Task: estimate the r2SCAN+U result for Sr2ScUO6 (P21/c).
Answer: O 2p electron count per atom (filled states) 4.9 and centre of gravity of the occupied O 2p states with respect to the top of the valence band -2.92 eV

Q: What does r2SCAN+rVV10 give for CsLuS2 (R-3m)?
A: The first-neighbor distance r(Lu–S) is 2.71 Å and the first-neighbor distance r(Cs–S) is 3.44 Å.

Task: estimate the DFT (r2SCAN) result for Pd12HfLa3 (P4/mmm).
Answer: lanthanum 5d density of states at the Fermi energy per eV per lanthanum atom 0.30, lanthanum 4f density of states at the Fermi energy per eV per lanthanum atom 0.029, hafnium 5d density of states at the Fermi energy per eV per hafnium atom 0.31 and palladium 4d density of states at the Fermi energy per eV per palladium atom 0.043

Q: What does DFT (r2SCAN) give for SrEuCN2Br2 (Cm)?
A: The first-neighbor distance r(C–N) is 1.23 Å, the first-neighbor distance r(Eu–N) is 2.61 Å, the first-neighbor distance r(Sr–N) is 2.63 Å, the first-neighbor distance r(Eu–Br) is 3.10 Å and the first-neighbor distance r(Sr–Br) is 3.12 Å.

Q: What does r2SCAN+U+rVV10 give for InMnPb2Br8 (P2/m)?
A: The magnitude of the spin contribution to the manganese magnetic moment in the presence of SOC is 4.55 μB and the magnitude of the spin contribution to the indium magnetic moment in the presence of SOC is 0.23 μB.

Q: What does DFT (r2SCAN) give for Sc8Ti13C19 (P3) (remark: the magnetic order is undecided)?
A: The largest atomic magnetic moment is 0.03 μB, the magnetisation μ0M is 0.02 T and the abs(P(EF)) is 7 %.

Q: What does DFT (r2SCAN) give for Cu2TiMg (Fm-3m)?
A: The volume per atom is 14.4 Å³ per atom.

Task: estimate the DFT (r2SCAN) result for CuP2O6 (C2/c) (300 K).
Answer: median group velocity of heat-carrying phonons along the direction of highest thermal conductivity 1.6 km/s

Task: estimate the hybrid DFT (HSE06) result for Li2SrBr4 (Imma).
Answer: calculated E_gap 5.65 eV

Q: What does hybrid DFT (HSE06) give for 6H-ZnSe (P63mc)?
A: The calculated E_gap is 2.43 eV.
In experiments on ZnSe (zincblende, F-43m), the band gap is 2.67 eV.

Task: estimate the r2SCAN with HSE06 band edges result for Be vacancy in Cu2BeSnS4 (I-42m) (remark: further charges may be stable).
Answer: (1−/2−) charge transition level above the VBM 1.01 eV and (1−/2−) charge transition level below the CBM 0.14 eV

Task: estimate the r2SCAN+rVV10 result for EuBaI2Br2 (P2/c).
Answer: Ba 5p electron count per atom (filled states) 6.0, centre of gravity of the occupied Ba 5p states with respect to the top of the valence band -14.67 eV, Eu 5d electron count per atom (filled states) 1.2, Eu 4f electron count per atom (filled states) 7.0, centre of gravity of the occupied Eu 4f states with respect to the top of the valence band -0.06 eV and I 5p electron count per atom (filled states) 5.6

Task: estimate the r2SCAN+SOC result for CB electrons in Sr3SiO (Pnma) (remark: The undoped crystal's own electrons and holes change the coefficient by 10 μV/K or more up to 10¹⁸ per cm³ at 600 K and up to 10¹⁹ at 900 K, and the second set's often at heavier doping and lower temperature too. Those values hang on the gap, and on giving electrons and holes the same relaxation time. r2SCAN usually makes a gap too narrow. HSE06 gives these bands a gap of 0.71 eV).
Answer: S (300 K, doping 1e+18 cm⁻³) -354 uV/K, S (300 K, doping 1e+19 cm⁻³) -184 uV/K and S (300 K, doping 1e+20 cm⁻³) -72 uV/K

Q: What does DFT (r2SCAN) give for Sn2Ho2O7 pyrochlore?
A: The Sn s-orbital character of the CBM is 32.7 %.

Task: estimate the DFT (r2SCAN) result for Al2Co3B2(061) (Cmmm) (terminated by B over Co).
Answer: workfunction 4.81 eV

Q: What does r2SCAN shifted to the HSE06 gap give for NbCa5N5 (Pbcm)?
A: The calculated absorption threshold measured from the band-gap energy is 0.29 eV, the threshold energy for direct absorption of 10 per micrometer is 3.38 eV, the direct absorption coefficient at 589 nm is 0.00 per μm and the maximum theoretical PV efficiency for a 0.5-micrometer-thick absorber (direct absorption only) is 7.0 %.